When RbPbIrH6 (P3m1) is calculated with PBEsol, the conventional cell volume (9 atoms) is 125.1 Å³ and the volume per atom is 13.90 Å³. When Li$_{2}$AuBi (Cmcm, No. 63) is calculated with WC, the volume of the conventional unit cell is 330.4 Å³, the number of formula units Z is 4 and the volume per atom is 20.65 Å³. When InAsO$_{3}$ (R3m, No. 160) is calculated with TM, the unit-cell volume (hexagonal axes, 15 atoms) is 234.3 Å³. When cubic BaSnO$_{3}$ is calculated with PBEsol, the unit-cell volume (Z = 1) is 70.37 Å³. When Ru$_{2}$ZrAl (Fm$\bar{3}$m, No. 225) is calculated with r²SCAN, the cell volume is 244.8 Å³, the number of atoms in the cell is 16 and the volume per atom is 15.30 Å³. We ran rev-vdW-DF2 on 1T-PtS$_{2}$ and found that its volume of the conventional unit cell is 54.78 Å³ and its number of atoms in the cell is 3. We ran r²SCAN+rVV10 on SmBi$_{4}$ (P4/nbm, No. 125) and found that its cell volume is 327.9 Å³ and its number of atoms in the cell is 10. When Ca$_{3}$LaNi$_{8}$ (R3m, No. 160) is calculated with PBEsol, the unit cell volume (hexagonal axes, 36 atoms) is 539.0 Å³ and the volume per atom is 14.97 Å³. When PbCdTeO$_{6}$ (P312, No. 149) is calculated with r²SCAN+rVV10, the cell volume V (Z = 1) is 119.5 Å³. We ran HSE06 on NiAs-type VS and found that its cell volume V (4 atoms) is 51.48 Å³. We ran rev-vdW-DF2 on HfPtS4 (P-3m1) and found that its conventional cell volume (Z = 1) is 122.2 Å³. We ran PBEsol on Rb4TeSSe4 (Cm) and found that its unit cell volume is 660.9 Å³, its number of atoms in the cell is 20 and its volume per atom is 33.04 Å³. When Ga2Al2N3P (Cm) is calculated with PET-OMat-S (machine-learned potential), the unit cell volume is 213.4 Å³ and the number of atoms in the cell is 16. When Tl2TeO3 (C2/m) is calculated with PBEsol, the unit cell volume is 502.4 Å³, the number of formula units Z is 4 and the volume per atom is 20.93 Å³. When Hf3TiIn (Imm2) is calculated with N12, the unit cell volume is 205.0 Å³ and the number of atoms in the cell is 10. When Zn3SeS2 (Cc) is calculated with HSE06, the unit cell volume is 503.3 Å³ and the number of atoms in the cell is 24. When CsSn2Br5 (Ima2) is calculated with r²SCAN+rVV10, the volume of the conventional unit cell is 1087 Å³, the number of atoms in the cell is 32 and the volume per atom is 33.96 Å³. When Ba$_{3}$MgMn$_{6}$Cu$_{2}$As$_{6}$Te$_{2}$ (Imm2, No. 44) is calculated with r²SCAN, the unit cell volume (40 atoms) is 952.8 Å³. We ran r²SCAN on Mn5FeO8 (R-3) and found that its unit-cell volume (hexagonal axes, 42 atoms) is 458.6 Å³ and its volume per atom is 10.92 Å³. When La$_{12}$Ni$_{6}$Sb (Im$\bar{3}$, No. 204) is calculated with r²SCAN, the volume of the unit cell is 1075 Å³ and the number of formula units Z is 2. When In$_{5}$Ga$_{3}$P$_{4}$As$_{4}$ (Cm, No. 8) is calculated with PBEsol, the volume of the conventional unit cell is 787.4 Å³ and the number of formula units Z is 2. When Pd$_{2}$AgGa (P4/mmm, No. 123) is calculated with r²SCAN, the unit cell volume (4 atoms) is 60.80 Å³ and the volume per atom is 15.20 Å³. When anti-CdCl2-type Cs$_{2}$O is calculated with r²SCAN, the unit-cell volume (hexagonal axes) is 309.6 Å³ and the number of atoms in the cell is 9. We ran r²SCAN+U on TiSbO$_{2}$ (Cmc2$_{1}$, No. 36) and found that its volume of the unit cell (Z = 40) is 2448 Å³.